lammerite (As<sub>2</sub>Cu<sub>3</sub>O<sub>8</sub>) (P2<sub>1</sub>/c) was studied in r²SCAN+U, where its energy above the convex hull equals 18 meV/atom and its volumetric mass density equals 5.34 g cm⁻³. In experiments on it, the density is 5.18 g/cm³ (lammerite).
N on Ga's site in Ca6GaN5 (P63/mcm) (in the growth that favours it most) was studied in r²SCAN with HSE06 band edges (remark: further charges may be stable), where its formation energy (charge +1, Fermi level at VBM) equals 1.78 eV and its formation energy (charge 0, Fermi level at VBM) equals 3.39 eV.
Within DD-RSH-CAM, a vacant F site in monoclinic AuF<sub>4</sub>Li (C2/c) (8f site, fractional coordinates 0.13, 0.34, 0.18) is found to have a transition level ε(+/0) measured from the VBM of 4.01 eV and a transition level ε(+/0) measured down from the CBM of 4.02 eV.
Within r²SCAN+rVV10, tetragonal HgS (P4<sub>2</sub>/mnm) is found to have a total solar absorptance of an opaque surface of 75 %, a luminous transmittance T<sub>lum</sub> for a 10 nm thin film of 66 %, a spectral width of the hyperbolic regime of 0.00 eV and a mean imaginary part of the interband dielectric function from 800 to 2500 nm of 2.8.
tetragonal AlGaNa<sub>2</sub>Se<sub>4</sub> (I-42m) was studied in r²SCAN-L, where its calculated bandgap equals 2.50 eV.
Within r2SCAN meta-GGA, tetragonal As<sub>2</sub>Pd<sub>2</sub>Pr (I4/mmm) (remark: metallic, and in good metals electrons carry most of the heat) is found to have an electronic thermal conductivity LσT at room temperature (Wiedemann–Franz) of 22 W/(m·K), a B/G ratio of 2.84, a longitudinal speed of sound of 4.41 km/s, a transverse elastic wave velocity v<sub>t</sub> of 2.16 km/s, a Debye sound velocity v<sub>D</sub> of 2.42 km/s, a θ<sub>Debye</sub> of 269 K and a κ<sub>ph</sub>,min of 0.68 W/(m·K).
SrRhAgAs (P4/nmm) was studied in r2SCAN meta-GGA, where its wavelength of the reflectance dip equals 390 nm and its reflectivity at the bottom of the spectral dip equals 34 %.
monoclinic Ba<sub>2</sub>O<sub>10</sub>P<sub>2</sub>Pu (C2/m) was studied in r2SCAN meta-GGA, where its plutonium site moment equals 1.64 μB.
Within r2SCAN meta-GGA, orthorhombic Al<sub>4</sub>CuPdSc<sub>2</sub> (Amm2) is found to have a Sc 3d electron count per atom (filled states) of 1.9, a centre of gravity of the occupied Sc 3d states with respect to the Fermi energy of -1.94 eV, a Pd 4d electron count per atom (filled states) of 9.3, a centre of gravity of the occupied Pd 4d states with respect to the Fermi energy of -4.37 eV, a Cu 3d electron count per atom (filled states) of 9.7 and a centre of gravity of the occupied Cu 3d states with respect to the Fermi energy of -3.98 eV.
Within r2SCAN meta-GGA, orthorhombic CoGe<sub>2</sub> (Pnnm) is found to have an electric field gradient V<sub>zz</sub> at Co of -3.82 ×10²¹ V/m², a Co quadrupolar asymmetry parameter η<sub>Q</sub> of 0.25, an unsigned quadrupole coupling constant (QCC) of Co of 38.8 MHz, a max. NQR freq. (Co) of 8.26 MHz, an electric field gradient V<sub>zz</sub> at Ge of -17.2 ×10²¹ V/m² and a Ge quadrupolar asymmetry parameter η<sub>Q</sub> of 0.58.
V3GeN (Cmcm) was studied in r2SCAN meta-GGA, where its elastic stiffness C11 equals 310 GPa, its elastic stiffness C12 equals 156 GPa, its elastic stiffness C13 equals 180 GPa, its elastic stiffness C22 equals 246 GPa, its elastic stiffness C23 equals 156 GPa and its elastic stiffness C33 equals 401 GPa.
Within r²SCAN+rVV10, CeTl4Se4 (C2/m, No. 12) is found to have an energy above the convex hull of 0.0 meV/atom, an atomization energy per atom of 3.68 eV per atom, a volumetric mass density of 7.74 g cm⁻³ and an E<sub>form</sub> (SOC) of -0.898 eV per atom.
triclinic Hg<sub>2</sub>NpO<sub>4</sub> (P-1) was studied in HSE06 hybrid DFT, where its calculated direct gap E<sub>g</sub>^dir equals 2.08 eV and its calculated electronic band gap E<sub>g</sub> with SOC included equals 1.82 eV.
Within r²SCAN+rVV10, C16H14INO (P21) is found to have an unsigned quadrupole coupling constant (QCC) of N of 4.41 MHz, a max. NQR freq. (N) of 3.57 MHz, an electric field gradient V<sub>zz</sub> at I of 107 ×10²¹ V/m², an I quadrupolar asymmetry parameter η<sub>Q</sub> of 0.06, an unsigned quadrupole coupling constant (QCC) of I of 1772 MHz and a max. NQR freq. (I) of 531 MHz.
Within r²SCAN + spin-orbit coupling, n-type carriers in orthorhombic BaGa<sub>4</sub>O<sub>8</sub>Sr (Imm2) is found to have a Seebeck coefficient (1e+18 cm⁻³ doping, 900 K) of -511 uV/K, a Seebeck coefficient (1e+19 cm⁻³ doping, 900 K) of -315 uV/K and a Seebeck coefficient (1e+20 cm⁻³ doping, 900 K) of -138 uV/K.
Substitutional Ca on the In site in cubic In<sub>2</sub>O<sub>3</sub> was studied in HSE06 hybrid DFT (remark: the host may rearrange around Ca_In(+1)), where its total magnetisation (charge state +1) equals 2 μB.
monoclinic MnS<sub>2</sub>Se<sub>2</sub>TiV (Cm) was studied in r2SCAN meta-GGA, where its B/G ratio equals 1.60, its longitudinal speed of sound equals 4.97 km/s, its transverse elastic wave velocity v<sub>t</sub> equals 2.90 km/s, its Debye sound velocity v<sub>D</sub> equals 3.22 km/s, its θ<sub>Debye</sub> equals 358 K and its κ<sub>ph</sub>,min equals 0.84 W/(m·K).
Ni14Cu10Ag3 (P-3m1) was studied in r2SCAN meta-GGA, where its formation energy equals 0.12 eV per atom.
A-type Eu<sub>2</sub>O<sub>3</sub> (temperature: 300 K) was studied in r2SCAN meta-GGA, where its frequency at 50% cumulative lattice thermal conductivity for 100 nm grains equals 83 cm-1 and its frequency at 90% cumulative lattice thermal conductivity for 100 nm grains equals 279 cm-1.
Within r²SCAN+rVV10, I4/mmm NbPd3(001) on F-43m NbRuSb(100) is found to have a d<sub>min</sub> (film–substrate) of 2.55 Å and an interface dipole potential of 0.85 eV.
trigonal CoTaTe<sub>2</sub> (P3m1) (temperature: 600 K) was studied in r²SCAN+rVV10, where its a-axis phonon thermal conductivity κ<sub>ph</sub> equals 9.7 W/(m·K), its κ<sub>L</sub> along b equals 9.7 W/(m·K) and its κ<sub>lat</sub> (c axis) equals 1.2 W/(m·K).
Within r²SCAN+rVV10, monoclinic AlCuTe<sub>2</sub> (Pm) is found to have an energy above the convex hull of 55 meV/atom, an atomization energy per atom of 3.56 eV per atom, a volumetric mass density of 5.45 g cm⁻³ and an E<sub>form</sub> (SOC) of -0.332 eV per atom. In experiments on AlCuTe2 (chalcopyrite, I-42d), the density is 5.47 g/cm³ (298 K).
Within r2SCAN meta-GGA, orthorhombic CaPd<sub>6</sub>Y<sub>5</sub> (Immm) is found to have an electric field gradient V<sub>zz</sub> at Ca of -0.20 ×10²¹ V/m², a Ca quadrupolar asymmetry parameter η<sub>Q</sub> of 0.34, an unsigned quadrupole coupling constant (QCC) of Ca of 0.199 MHz and a max. NQR freq. (Ca) of 0.042 MHz.
cubic AgIrZn<sub>2</sub> (Fm-3m) was studied in r2SCAN meta-GGA, where its formation energy equals -0.13 eV per atom.
Within r²SCAN + spin-orbit coupling, tetragonal CdMgS<sub>4</sub>Zn<sub>2</sub> (I-42m) is found to have a spin-orbit splitting energy Δ<sub>0</sub> of the valence band of 0.059 eV, a SOC-induced valence-band spin splitting of 0.00 meV and an energy separation of the spin-split conduction bands of 0.00 meV.
Substitutional W on the Al site in α-Al<sub>2</sub>O<sub>3</sub> (R-3c) was studied in DD-RSH-CAM, where its transition level ε(0/-) measured from the VBM equals 8.56 eV and its transition level ε(0/-) measured down from the CBM equals 1.50 eV.
Within r²SCAN+U+rVV10, TlMnInBr4 (P21/m) is found to have an asymptotic Curie temperature of -6.3 K.
Within r2SCAN meta-GGA, Ti3Au2Al (P4/mmm) is found to have a Bader partial charge averaged over Ti sites of 1.15 e, a Bader partial charge averaged over Au sites of -1.30 e and a Bader partial charge averaged over Al sites of -0.84 e.
Within r²SCAN+rVV10 with HSE06 band edges, substitutional F on the Se site in tetragonal BaSe<sub>3</sub> (P-42<sub>1</sub>m) (reduced coordinates (0.19, 0.69, 0.48), position 4e) is found to have a number of unpaired electrons in the +1 charge state of 0.00, a number of unpaired electrons in the 0 charge state of 1 and a number of unpaired electrons in the -1 charge state of 0.00.
Within r2SCAN meta-GGA, Y3Rh9Si2Sb3 (P-62m) is found to have an absorption cross section per unit volume of a small sphere in water from 400 to 700 nm of 16 μm²/μm³ and an absorption cross section per unit volume of a small sphere in water from 700 to 1350 nm of 5.2 μm²/μm³.
tetragonal AgAlGa<sub>2</sub>Sr (I-4m2) was studied in r2SCAN meta-GGA, where its shear modulus G equals 38.7 GPa, its E equals 96.5 GPa, its lateral contraction ratio ν equals 0.25, its volumetric mass density equals 5.68 g cm⁻³, its B equals 63.4 GPa and its universal anisotropic index equals 0.20.
Within r2SCAN meta-GGA, tetragonal MgNi<sub>2</sub>Si<sub>2</sub>(114) surface (I4/mmm) (treated as non-magnetic) is found to have a work function Φ of 4.22 eV.